DFT results

At the DFT-LDA level, Zn₃MgO₄ (Pm, no. 6) shows a unit cell volume of 92.15 Å³ and a number of formula units Z of 1.
At the HSE06 hybrid DFT level, Ta5VCoSb (Pmm2) (remark: doubtful) shows a unit cell volume (Z = 1) of 136.6 Å³.
At the PET-OMat-S+D3(BJ) (machine-learned potential) level, Zn5HgSe6 (P1) shows a unit cell volume (Z = 1) of 255.0 Å³.
According to DFT-LDA, rhombohedral YOCl has a volume of the unit cell (hexagonal axes) of 323.9 Å³ and a number of atoms in the cell of 18.
According to PBE+U, spessartine (Al₂Mn₃Si₃O₁₂) has a conventional cell volume (160 atoms) of 1627 Å³.
According to r2SCAN meta-GGA, InAg₂Te₃ (Imm2, no. 44) has a unit cell volume (Z = 2) of 395.4 Å³ and a volume per atom of 32.95 Å³.
At the r2SCAN meta-GGA level, AlCu₃Nb (Cmcm, no. 63) shows a unit cell volume of 268.9 Å³ and a number of formula units Z of 4.
At the PET-OMAD-S (machine-learned potential) level, AlNaGe (F4̄3m, no. 216) shows a unit cell volume (Z = 4) of 251.3 Å³.